Crystal & Symmetry & System & Theory & Surface IP [eV] \\
\hline
AgY3O6 & #2 & (1-10) face, terminated by O over O and O, from the bulk band edges & DFT-r2SCAN & 6.46 \\
BaY2CuO5 & Pnma & (011) surface, ending in Cu over 2 O, from the bulk band edges & DFT-r2SCAN & 4.69 \\
RbO2F2 & #12 & (010) face, 8.8 Å slab & DFT-PBEsol & 6.06 \\
Sc4C2SSe & #187 & (11-20) face, 5.2 Å slab & DFT-PBEsol & 4.01 \\
V4OF11 & P1 & (010) surface, ending in 2 F over V2F2, from the bulk band edges & r²SCAN+U & 7.28 \\
K2CdSbS4H & #2 & (001) face, terminated by H over S, K and Cd, from the bulk band edges & r²SCAN+rVV10 & 5.58 \\
vacancy-ordered double perovskite Rb2PdBr6 & Fm-3m & (111) surface, ending in RbBr3 over Pd, from the bulk band edges & DFT-HSE06 & 6.80 \\
LiB6C & #38 & (120) face, terminated by LiB over 2 B, from the bulk band edges & DFT-r2SCAN & 5.30 \\